Calculated properties

Q: What does r2SCAN+rVV10 give for orthorhombic BaZnIn intermetallic (No. 62)?
A: The net moment is 0.00 μB/formula unit.

Q: What does DFT (r2SCAN) give for LiCa3SbO6 (R-3c)?
A: The net moment is 0.00 μB/formula unit.

Q: What does r2SCAN+U give for cubic rubidium lithium cerium fluoride (Rb2LiCeF6) (No. 225) (remark: the magnetic order is undecided)?
A: The net moment is 1.0 μB/formula unit.

Task: estimate the DFT (r2SCAN) result for orthorhombic calcium gold antimonide (Ca4AuSb3) (No. 19).
Answer: net moment 0.00 μB/formula unit

Q: What does WC give for Fe5Ni (P4/mmm) (remark: not the ground state)?
A: The net moment is 12.80 μB/formula unit.

Q: What does DFT (PBE) give for rhombohedral titanium(III) oxyfluoride (No. 166) (remark: another spin order may be lower)?
A: The net moment is 1.00 μB/formula unit.

Task: estimate the r2SCAN+rVV10 result for La3TaBi2Sb3 (P63/mcm).
Answer: net moment 0.00 μB/formula unit

Task: estimate the DFT (r2SCAN) result for monoclinic Fe3P4Se2 (No. 14).
Answer: net moment 0.00 μB/formula unit